Computed values

crystal & symmetry & functional & result \\
\hline
D023 TiAl3 & I4/mmm & r2SCAN & unit cell volume (16 atoms) 248.8 Å³; volume per atom 15.55 Å³ \\
MgHgZn$_{3}$Te$_{5}$ & Imm2, #44 & PET-MAD-S 1.6 (machine-learned potential) & unit cell volume 616.3 Å³; number of formula units Z 2; volume per atom 30.81 Å³ \\
HfTi$_{2}$O & Cmmm, #65 & r2SCAN & unit cell volume 115.9 Å³; number of atoms in the cell 8 \\
CaAg$_{2}$Al & Pnma, #62 & r2SCAN & unit cell volume 336.8 Å³; number of atoms in the cell 16 \\
MgGeAl$_{2}$In$_{2}$O$_{8}$ & Cm, #8 & MACE-MPA-0 (machine-learned potential) & unit cell volume (Z = 2) 330.9 Å³ \\
ThPtSi & P$\bar{6}$m2, #187 & r2SCAN & unit cell volume 63.84 Å³; number of atoms in the cell 3 \\
CrCl3 & C2/m & r2SCAN0 & unit cell volume (16 atoms) 377.9 Å³ \\
Na$_{4}$H$_{4}$Cl$_{5}$F$_{3}$ & Cm, #8 & r2SCAN & unit cell volume 548.5 Å³; number of atoms in the cell 32 \\
BaLa$_{2}$Te$_{4}$ & I$\bar{4}$2d, #122 & r2SCAN+rVV10 & unit cell volume (Z = 4) 960.4 Å³ \\
Pt$_{9}$In$_{2}$Bi & P4/mmm, #123 & r2SCAN & unit cell volume (12 atoms) 199.4 Å³ \\
Heusler TiCu$_{2}$In & Fm$\bar{3}$m, #225 & r2SCAN-L & unit cell volume 242.3 Å³; number of formula units Z 4; volume per atom 15.15 Å³ \\
HfTi$_{5}$Ga$_{2}$O$_{2}$ & Amm2, #38 & HSE06 & unit cell volume 275.7 Å³; number of formula units Z 2 \\